Calculated properties

RbSb2S4 (P-1) was studied in GGA-PBE, where its cell volume V (14 atoms) equals 418.2 Å³.
Pd6Ga2S9 (F222) was studied in r²SCAN, where its unit cell volume equals 1328 Å³ and its number of atoms in the cell equals 68.
Within HSE, La3LuO6 (P3m1) is found to have a unit-cell volume of 154.6 Å³, a number of atoms in the cell of 10 and a volume per atom of 15.46 Å³.
Within GGA-PBEsol, CdHgZn5Te7 (R3m) is found to have a volume of the conventional unit cell (hexagonal axes) of 1246 Å³, a number of formula units Z of 3 and a volume per atom of 29.67 Å³.
In7GaAs4Bi4 (Pm) was studied in GGA-PBEsol, where its unit cell volume equals 513.4 Å³ and its number of atoms in the cell equals 16.
Within DFT-LDA, Sn4S2SeTe (P4mm) is found to have a volume of the unit cell of 207.4 Å³ and a number of atoms in the cell of 8.
Cd3PbTe4 (Pmm2) was studied in DFT-LDA, where its unit cell volume equals 282.7 Å³ and its number of formula units Z equals 1.
Within MACE-MPA-0 (machine-learned potential), AlCu (P6_3/mmc) is found to have a volume of the conventional unit cell (Z = 2) of 54.08 Å³ and a volume per atom of 13.52 Å³.
Within PET-OMat-S (machine-learned potential), Hf3AlP (Cmcm) is found to have a cell volume V (Z = 4) of 397.0 Å³.
Al3As2Sb (P3m1) was studied in SevenNet-0+D3(BJ) (machine-learned potential), where its volume of the unit cell (Z = 2) equals 296.9 Å³.
Bi2Sb2SeTe5 (Cm) was studied in PBE+D3(BJ), where its unit cell volume equals 632.8 Å³ and its number of formula units Z equals 2.
Within SevenNet-l3i5 (machine-learned potential), BaSrSnTiO6 (Pmm2) is found to have a unit-cell volume of 136.2 Å³ and a number of atoms in the cell of 10.
MoNiAs (P-62m) was studied in r²SCAN, where its volume of the conventional unit cell equals 120.2 Å³ and its number of formula units Z equals 3.
CrF3 (R-3c) was studied in r²SCAN, where its conventional cell volume (hexagonal axes) equals 280.8 Å³ and its number of atoms in the cell equals 24.
Within r2SCAN+SOC, BaSr2Ga3 (P-1) is found to have a volume of the conventional unit cell of 430.6 Å³ and a number of formula units Z of 2.
Within PET-OMAD-S (machine-learned potential), Be3CdZn3Te7 (R3m) is found to have a unit cell volume (hexagonal axes) of 1103 Å³ and a number of atoms in the cell of 42.